Computed values

When zinc tin arsenide (110) (I$\bar{4}$2d)/AlGaAs$_2$ (100) (P$\bar{4}$m2) [zincblende (110)] is calculated with r²SCAN+rVV10 (remark: not checked against measurements), the valence band offset E$_v$(film) − E$_v$(substrate) is 0.36 eV and the conduction band offset E$_c$(film) − E$_c$(substrate) is -0.74 eV.

When TiPtGe (110) (F$\bar{4}$3m)/boron nitride (110) (F$\bar{4}$3m) is calculated with r²SCAN+rVV10 with HSE06 band edges, the valence band offset E$_v$(film) − E$_v$(substrate) is 2.38 eV and the conduction band offset E$_c$(film) − E$_c$(substrate) is -1.91 eV.

When R-3m CaCN2(01-12) on Fm-3m GeTe(110) is calculated with r²SCAN+rVV10 with HSE06 band edges, the valence band offset E$_v$(film) − E$_v$(substrate) is -1.89 eV and the conduction band offset E$_c$(film) − E$_c$(substrate) is 2.68 eV.

We ran r²SCAN+rVV10 with HSE06 band edges on AlGaAs$_2$ (100) (P$\bar{4}$m2) [zincblende (110)]/Ca$_3$VN$_3$ (001) (Cmcm) and found that its valence band offset E$_v$(film) − E$_v$(substrate) is 0.49 eV and its conduction band offset E$_c$(film) − E$_c$(substrate) is 0.33 eV.

When I41/amd ThSiO4(110) on Pnnm InS(101) is calculated with r²SCAN+rVV10 with HSE06 band edges, the valence band offset E$_v$(film) − E$_v$(substrate) is -2.99 eV and the conduction band offset E$_c$(film) − E$_c$(substrate) is 1.93 eV.

We ran r²SCAN+rVV10 with HSE06 band edges on lithium orthotantalate (001) (C2/c)/strontium zirconate (010) (Pnma) and found that its valence band offset E$_v$(film) − E$_v$(substrate) is -0.497 eV and its conduction band offset E$_c$(film) − E$_c$(substrate) is 0.357 eV.

When Fm-3m NaF(100) on Fm-3m CaF2(110), fit 2 is calculated with r²SCAN+rVV10 with HSE06 band edges, the valence band offset E$_v$(film) − E$_v$(substrate) is 0.203 eV and the conduction band offset E$_c$(film) − E$_c$(substrate) is -0.453 eV.

When barium zirconate (100) (Pm$\bar{3}$m)/barium orthovanadate (0001) (R$\bar{3}$m) is calculated with r²SCAN+rVV10 with HSE06 band edges, the valence band offset E$_v$(film) − E$_v$(substrate) is 1.28 eV and the conduction band offset E$_c$(film) − E$_c$(substrate) is 0.617 eV.